First-principles data

compound & symmetry & functional & remark & result \\
\hline
InGaTe & P3m1, trigonal & r²SCAN+rVV10 & - & unit cell volume (Z = 1) 80.37 Å³; volume per atom 26.79 Å³ \\
BaMgYWO6 & Cm, monoclinic & vdW-DF-C09 & - & conventional cell volume (Z = 2) 265.5 Å³ \\
K & Im-3m & PBE & - & conventional cell volume 128.5 Å³; number of atoms in the cell 2 \\
ZnAlSbTe & Pmn21 & r²SCAN+rVV10 & - & conventional cell volume (Z = 2) 229.2 Å³ \\
LiCuHf2Se5 & Cmcm & MACE-MPA-0+D3(BJ) (machine-learned potential) & - & cell volume V (36 atoms) 756.7 Å³; volume per atom 21.02 Å³ \\
InGaAsP & Cc, monoclinic & r²SCAN+rVV10 & - & cell volume (16 atoms) 381.3 Å³ \\
YLuO3 & R3c & PET-MAD-S 1.6+D3(BJ) (machine-learned potential) & - & unit-cell volume (hexagonal axes, Z = 6) 416.8 Å³ \\
CaMnSe2O8 & C2/m, monoclinic & r²SCAN & - & cell volume 337.8 Å³; number of formula units Z 2; volume per atom 14.07 Å³ \\
CoGaGe & P4/nmm, tetragonal & PBEsol & - & unit cell volume 83.83 Å³; number of formula units Z 2; volume per atom 13.97 Å³ \\
NbAl & R-3m, rhombohedral & PBE & - & unit cell volume (hexagonal axes, 6 atoms) 104.2 Å³; volume per atom 17.37 Å³ \\
YInGa2N4 & Pmmm, orthorhombic & PBEsol & - & cell volume V (Z = 1) 94.16 Å³ \\
Rb3PdH5 & P4/mbm & r²SCAN & - & volume of the unit cell 359.6 Å³; number of formula units Z 2; volume per atom 19.98 Å³ \\
CsAsH4 & C2 & PET-OMat-S (machine-learned potential) & doubtful: it relaxed to a cell whose proportions differ from the given one's by over 8% & unit cell volume 255.0 Å³; number of atoms in the cell 12 \\
Pt3Au8 & C2/m, monoclinic & SevenNet-0 (machine-learned potential) & - & unit cell volume (22 atoms) 382.5 Å³; volume per atom 17.38 Å³ \\
Cu2Ag7 & P-31m & r²SCAN & - & unit-cell volume 144.8 Å³; number of formula units Z 1 \\
InSb2Se & C2/m, monoclinic & r²SCAN+rVV10 & - & unit cell volume 499.7 Å³; number of formula units Z 4 \\
MgSiO3 (magnesium metasilicate) & C2/m, monoclinic & PBE & - & conventional cell volume 188.4 Å³; number of formula units Z 4 \\
CdGePSb & R3m & rev-vdW-DF2 & - & unit cell volume (hexagonal axes, 12 atoms) 342.5 Å³ \\
normal spinel magnesium indate & - & r²SCAN & - & unit cell volume (56 atoms) 715.7 Å³ \\
Hg3ZnSe4 & I-42m, tetragonal & LDA & - & unit cell volume (16 atoms) 422.1 Å³ \\
MgLa2BiO6 & R-3, rhombohedral & PBEsol & - & cell volume (hexagonal axes) 420.4 Å³; number of atoms in the cell 30 \\
Fe9Pt2Pd & P4/mmm, tetragonal & PBE & - & unit cell volume (12 atoms) 156.1 Å³; volume per atom 13.01 Å³ \\
La5AlSi2O13 & Pm, monoclinic & r²SCAN & - & cell volume V 596.4 Å³; number of atoms in the cell 42 \\
BaV2O6 (barium metavanadate) & Pbcn, orthorhombic & r²SCAN & - & volume of the unit cell (Z = 4) 481.7 Å³; volume per atom 13.38 Å³ \\